Compound  Space group  System  Functional  Result
Ag2BeSnSe4  I-42m  -  HSE06 + SOC  intrinsic thermopower at 600 K with a scattering rate proportional to the density of states -541 uV/K; intrinsic thermopower at 900 K with a scattering rate proportional to the density of states -359 uV/K
cubic SrRuO₃ (210)  No. 221  terminated by half a plane of SrO over RuO₂  r2SCAN  local magnetic moment of the topmost Ru atoms 0.89 μ_B
AgGa(SeO₄)₂  No. 12  -  r2SCAN  square root of the a-axis mean-square displacement of Se at 298 K 0.100 Å; rms vibrational amplitude of Se in the b direction at 298 K 0.077 Å; rms thermal displacement of Se atoms parallel to c at 298 K 0.086 Å; square root of the a-axis mean-square displacement of O at 298 K 0.133 Å; rms vibrational amplitude of O in the b direction at 298 K 0.130 Å; rms thermal displacement of O atoms parallel to c at 298 K 0.117 Å
pseudowollastonite (CaSiO3)  C2/c  F on O's site, site 8f at 0.15 0.15 0.19  HSE06  (-/+) transition level above the valence band 5.04 eV; (-/+) transition level below the conduction band 1.50 eV